[r²SCAN+rVV10] orthorhombic InGa2N3 (space group Cmc21): magnetic moment = 0.00 μB/formula unit
[r²SCAN] tetragonal BaCdPF (space group P4/nmm): magnetic moment = 0.00 μB/formula unit
[PBEsol] trigonal HfZr3Cr2N6 (space group P-3m1) (remark: another spin order may be lower): magnetic moment = 4.71 μB/formula unit
[r²SCAN] orthorhombic Zn4Si10O23F2 (space group P21212): magnetic moment = 0.00 μB/formula unit
[r²SCAN+rVV10] Mg2Cd2TeSe3 (space group C2): magnetic moment = 0.00 μB/formula unit
[r²SCAN] rhombohedral Fe3RhSi4 (space group R3): magnetic moment = 3.23 μB/formula unit
[HSE06] rhombohedral CsNi2SiO3(AsO4) (space group R-3): magnetic moment = 0.00 μB/formula unit
[PBE+U] orthorhombic ZnCdCu2F8 (space group Cccm) (remark: another spin order may be lower): magnetic moment = 2.00 μB/formula unit
[r²SCAN] orthorhombic TlCrF5 (space group Pmn21): magnetic moment = 0.00 μB/formula unit
[r²SCAN+U] triclinic Ba7RhTi20O36 (space group P1): magnetic moment = 3.00 μB/formula unit
[r²SCAN] tetragonal PbHg4F6 (space group P4/nmm): magnetic moment = 0.00 μB/formula unit
[HLE17] tetragonal BaLuFe2O5 (space group P4/mmm) (remark: another spin order may be lower): magnetic moment = 8.78 μB/formula unit
[r²SCAN] monoclinic Th5N4H8 (space group C2/c): magnetic moment = 0.00 μB/formula unit
[r²SCAN] orthorhombic BaY2ZnO5 (space group Pnma): magnetic moment = 0.00 μB/formula unit
[PBEsol] monoclinic Zr5CrN6 (space group C2/m) (remark: not the ground state): magnetic moment = 2.56 μB/formula unit
[PBE+U] rhombohedral Ba3GdInS6 (space group R-3c): magnetic moment = 7.00 μB/formula unit